First-principles data

indium(III) phosphate (InPO4) (No. 82)
functional: DFT-r2SCAN
E_hull: 122 meV per atom
atomization energy per atom: 4.99 eV/atom
volumetric mass density: 3.35 g/cc
observed: InPO4 (Cmcm): density 4.9 g/cm³

Hf2S7Sb2 (No. 44)
functional: r2SCAN+rVV10
E_hull: 116 meV per atom
atomization energy per atom: 4.70 eV/atom
volumetric mass density: 4.90 g/cc
formation energy E_f calculated with spin–orbit coupling (SOC): -1.008 eV/atom

Ba3Ge4 (No. 65)
functional: DFT-r2SCAN
E_hull: 0.0 meV per atom
atomization energy per atom: 3.77 eV/atom
volumetric mass density: 5.27 g/cc

CrGeNaSe3 (No. 11)
functional: r2SCAN+rVV10
E_hull: 17 meV per atom
atomization energy per atom: 3.64 eV/atom
volumetric mass density: 4.70 g/cc

AuLaS2 (No. 57)
functional: DFT-r2SCAN
E_hull: 42 meV per atom
atomization energy per atom: 4.89 eV/atom
volumetric mass density: 7.20 g/cc
formation energy E_f calculated with spin–orbit coupling (SOC): -1.569 eV/atom

F7PuTi (No. 4)
functional: DFT-r2SCAN
E_hull: 0.0 meV per atom
atomization energy per atom: 5.46 eV/atom
volumetric mass density: 5.17 g/cc
formation energy E_f calculated with spin–orbit coupling (SOC): -3.879 eV/atom

DyRb3Sc2Te6 (No. 12)
functional: r2SCAN+rVV10
remark: 4f levels left out
E_hull: 4 meV per atom
volumetric mass density: 5.09 g/cc

Rb3NdBi2S6 (C2/m)
functional: r2SCAN+rVV10
remark: 4f levels left out
E_hull: 0.0 meV per atom
volumetric mass density: 4.89 g/cc

Ba2CaF14FeV2 (No. 15)
functional: r2SCAN+U
E_hull: 0.0 meV per atom
volumetric mass density: 4.46 g/cc

barium orthotitanate (Ba2TiO4) (No. 139)
functional: DFT-r2SCAN
E_hull: 15 meV per atom
atomization energy per atom: 6.15 eV/atom
volumetric mass density: 5.99 g/cc
observed: Ba2TiO4 (P21/c): density 5.3 g/cm³ (pycnometric)

BaBr6Mn (No. 15)
functional: r2SCAN+U+rVV10
E_hull: 80 meV per atom
volumetric mass density: 4.52 g/cc

Ca3O10SeTe2 (No. 4)
functional: DFT-r2SCAN
E_hull: 21 meV per atom
atomization energy per atom: 4.63 eV/atom
volumetric mass density: 4.08 g/cc
formation energy E_f calculated with spin–orbit coupling (SOC): -2.014 eV/atom

VO3 (C2/m)
functional: r2SCAN+rVV10
E_hull: 48 meV per atom
atomization energy per atom: 5.52 eV/atom
volumetric mass density: 3.02 g/cc

beta-platinum(IV) oxide (No. 58)
functional: DFT-r2SCAN
E_hull: 0.0 meV per atom
atomization energy per atom: 4.41 eV/atom
volumetric mass density: 11.73 g/cc
formation energy E_f calculated with spin–orbit coupling (SOC): -0.652 eV/atom
observed: PtO2 (P-3m1): density 10.2 g/cm³; PtO2 (phase not stated): formation enthalpy -133.98 kJ/mol (298 K)

HgTeTl2 (No. 166)
functional: r2SCAN+rVV10
E_hull: 23 meV per atom
atomization energy per atom: 2.22 eV/atom
volumetric mass density: 9.53 g/cc
formation energy E_f calculated with spin–orbit coupling (SOC): -0.178 eV/atom

Ag3CdF6 (No. 14)
functional: DFT-r2SCAN
E_hull: 37 meV per atom
atomization energy per atom: 3.07 eV/atom
volumetric mass density: 6.19 g/cc